Calculated properties

1. HfGeSe3 (Pnma): r²SCAN+rVV10 unit cell volume 519.8 Å³, number of formula units Z 4
2. GaBAsSb (I2_12_12_1): MS-PBEl volume of the conventional unit cell (16 atoms) 327.7 Å³
3. cadmium(II) telluride (CdTe) (P6_422): DFT (PBE) volume of the unit cell 193.6 Å³, number of atoms in the cell 6
4. Sn2InMnTe2 (P-3m1): r²SCAN+rVV10 volume of the conventional unit cell (12 atoms) 406.6 Å³
5. HfYLaSe5 (P2_1/c): r²SCAN+rVV10 cell volume V 762.9 Å³, number of atoms in the cell 32
6. cubic perovskite cesium cadmium trichloride: DFT (PBE) unit cell volume (5 atoms) 150.1 Å³
7. ZnRb2Te2 (P4_2/mcm): r²SCAN+rVV10 unit cell volume (10 atoms) 377.3 Å³
8. Ga2Sb4N3As3 (Pmm2): PET-OMAD-S (machine-learned potential) unit cell volume (Z = 1) 236.8 Å³
9. SrCuAs (P-6m2): hybrid DFT (HSE06) conventional cell volume 68.20 Å³, number of atoms in the cell 3
10. BeMg3Se2Te2 (R3m): hybrid DFT (HSE06) unit cell volume (hexagonal axes, Z = 3) 649.6 Å³
11. CaSnGe3O9 (C2): MACE-MPA-0 (machine-learned potential) unit cell volume (Z = 2) 376.4 Å³
12. CdKP (P-6m2): PET-OMat-S (machine-learned potential) unit cell volume (Z = 1) 87.60 Å³
13. AuCu3-type Pt3Tm: optB88-vdW unit-cell volume 68.52 Å³, number of formula units Z 1
14. H4SnAs2F2 (C2/m): r²SCAN+D3(BJ) conventional cell volume (18 atoms) 275.0 Å³
15. symclosene (C3O3N3Cl3) (R32): r²SCAN+D4 unit-cell volume (hexagonal axes, Z = 3) 609.8 Å³, volume per atom 16.94 Å³
16. Rh3Nb (P6_3/mmc): DFT (r2SCAN) volume of the unit cell 115.6 Å³, number of atoms in the cell 8